B2Co2Y in I4/mmm, No. 139; r2SCAN+rVV10; E_f: -0.53 eV atom⁻¹
Mo2SeTe7V2 in P3m1, No. 156; r2SCAN+rVV10; E_f: -0.41 eV atom⁻¹
AgS2Sc in P3m1, No. 156; r2SCAN; E_f: -1.43 eV atom⁻¹
K2Rb2Sb2Zn in R-3m, No. 166; r2SCAN+rVV10; E_f: -0.54 eV atom⁻¹
Br2OSn in Immm, No. 71; r2SCAN+rVV10; E_f: -0.96 eV atom⁻¹
ClLi3S in Pmc2_1, No. 26; r2SCAN; E_f: -1.65 eV atom⁻¹
LaRhS in P2_13, No. 198; PBE; E_f: -1.26 eV atom⁻¹
BaGe2S5 in C2, No. 5; r2SCAN+rVV10; E_f: -0.98 eV atom⁻¹
F3MgRb in P6_3/mmc, No. 194; r2SCAN; E_f: -3.52 eV atom⁻¹
BeIrLi2O4 in P4/nmm, No. 129; r2SCAN; E_f: -1.65 eV atom⁻¹
AlNi2Si3 in P-4m2, No. 115; r2SCAN; E_f: -0.48 eV atom⁻¹
F4K3Na in R-3m, No. 166; r2SCAN; E_f: -2.88 eV atom⁻¹
AlInN4Sc2 in R3m, No. 160; PET-MAD-S 1.6 (machine-learned potential); E_f: -1.40 eV atom⁻¹
MoTa in P4/nmm, No. 129; PET-OMat-S (machine-learned potential); E_f: -0.12 eV atom⁻¹
Cu2PSiTi2 in P4mm, No. 99; r2SCAN; E_f: -0.70 eV atom⁻¹
TiIrAl in Pnma; r2SCAN; E_f: -0.89 eV atom⁻¹